Calculated properties

Sc2Pt3Al (space group R-3m) by r2SCAN meta-GGA → maximum ρλ over the transport axes 23.8 ×10⁻¹⁶ Ω m²
Fe2Pd8Cu (space group C2/m) by r2SCAN meta-GGA → maximum ρλ over the transport axes 18.0 ×10⁻¹⁶ Ω m², degree of spin polarization of the current 63 %
Zr₃Co₂Ir (space group Cmmm, #65) by r2SCAN meta-GGA → maximum ρλ over the transport axes 17.8 ×10⁻¹⁶ Ω m², degree of spin polarization of the current 24 %
Pd3Ag4 (space group C2/m) by r2SCAN meta-GGA → maximum ρλ over the transport axes 13.8 ×10⁻¹⁶ Ω m²
Zr₄Co₂Zn₅ (space group P2/m, #10) by r2SCAN meta-GGA → maximum ρλ over the transport axes 26.0 ×10⁻¹⁶ Ω m²
Ag₃Zn₅ (space group Cmmm, #65) by r2SCAN meta-GGA → maximum ρλ over the transport axes 9.67 ×10⁻¹⁶ Ω m²
BaC₈ (space group P6/mmm, #191) by r2SCAN meta-GGA → maximum ρλ over the transport axes 88.8 ×10⁻¹⁶ Ω m²
ZnGe₁₂Si₁₆P₃ (space group P1, #1) by r2SCAN meta-GGA → maximum ρλ over the transport axes 171 ×10⁻¹⁶ Ω m²
Sc₅Si₂Bi (space group I4/mcm, #140) by r2SCAN meta-GGA → maximum ρλ over the transport axes 34.8 ×10⁻¹⁶ Ω m², degree of spin polarization of the current 16 %
Ti₅S₈ (space group C2/m, #12) by r2SCAN meta-GGA → maximum ρλ over the transport axes 97.0 ×10⁻¹⁶ Ω m²
CaLa₂Mg (space group P4mm, #99) by r2SCAN meta-GGA → maximum ρλ over the transport axes 22.7 ×10⁻¹⁶ Ω m²
NiRh₃ (space group I4/mmm, #139) by r2SCAN meta-GGA → maximum ρλ over the transport axes 6.85 ×10⁻¹⁶ Ω m², degree of spin polarization of the current -35 %